Computed values

r2SCAN gives Li2Si (R-3m) a unit cell volume (hexagonal axes, Z = 6) of 302.2 Å³.
PBE predicts that hexagonal Ga3PtRhLa (P-6m2) has a unit-cell volume (6 atoms) of 111.7 Å³.
r2SCAN+rVV10 predicts that monoclinic Si3S4 (C2) has a volume of the unit cell (Z = 22) of 3331 Å³.
PBEsol gives orthorhombic C5Ge2Si3 (Imm2) a conventional cell volume of 236.7 Å³ and a number of formula units Z of 2.